{"formula": "tetragonal Sc2Ir5BeB2", "sg": "P4/mbm", "xc": "r²SCAN", "unit cell volume [Å³]": 253.6, "number of formula units Z": 2}
{"formula": "trigonal Hf2ZrSe6", "sg": "P-3m1", "xc": "rev-vdW-DF2", "unit-cell volume [Å³]": 228.5, "number of atoms in the cell": 9}
{"formula": "Sc3GaO6", "sg": "R3", "xc": "GGA-PBEsol", "volume of the conventional unit cell (hexagonal axes, 30 atoms) [Å³]": 333.2}
{"formula": "Ta3WB4", "sg": "Cm", "xc": "GGA-PBEsol", "volume of the unit cell (Z = 2) [Å³]": 174.1}